r2SCAN+rVV10 gives RbTaTe3 in No. 194 a unit cell volume of 341.4 Å³, a number of atoms in the cell of 10 and a volume per atom of 34.14 Å³.
DFT (r2SCAN) gives BiVS2 in No. 194 a conventional cell volume (8 atoms) of 167.3 Å³.
hybrid DFT (HSE06) gives ThNF in P4/nmm a unit cell volume of 95.82 Å³ and a number of formula units Z of 2.
DFT (r2SCAN) predicts that PrNi2In in No. 51 has a cell volume V (Z = 2) of 148.7 Å³ and a volume per atom of 18.59 Å³.